DFT results

When GeHf2O8Sn (Cmmm) is calculated with r2SCAN meta-GGA, the conventional cell volume is 277.8 Å³ and the number of formula units Z is 2. We ran r2SCAN+rVV10 on Mo2Se2TaTe4 (P3m1) and found that its cell volume (9 atoms) is 227.3 Å³. When AlB12C2 (Cm) is calculated with r2SCAN meta-GGA, the unit cell volume is 229.8 Å³, the number of formula units Z is 2 and the volume per atom is 7.660 Å³. We ran r2SCAN meta-GGA on Mg2PtCd2 (Pn-3m) and found that its conventional cell volume (10 atoms) is 235.9 Å³. We ran r2SCAN meta-GGA on CHfTi (P4/mmm) and found that its unit cell volume is 44.40 Å³ and its number of formula units Z is 1. When Co2F6Rb (F-43m) is calculated with HSE06 hybrid DFT, the volume of the unit cell is 513.0 Å³ and the number of formula units Z is 4. We ran MS2 on L21-AlNi2Ti and found that its cell volume V is 199.4 Å³ and its number of atoms in the cell is 16. We ran r2SCAN meta-GGA on InMgNO (Pmc21) and found that its conventional cell volume is 111.4 Å³ and its number of atoms in the cell is 8. When Hf7O16Sr2 (R-3) is calculated with r2SCAN0, the volume of the unit cell (hexagonal axes) is 928.5 Å³ and the number of atoms in the cell is 75. When CoMn2O6 (P-31m) is calculated with r2SCAN+U+rVV10, the unit cell volume (9 atoms) is 92.61 Å³. When Sr3Ca3As4Sb2 (P-62m) is calculated with GGA-PBEsol, the unit cell volume is 358.8 Å³, the number of formula units Z is 1 and the volume per atom is 29.90 Å³. When NbMoCdC (P-3m1) is calculated with PET-OMAD-S (machine-learned potential), the cell volume is 118.3 Å³ and the number of atoms in the cell is 8.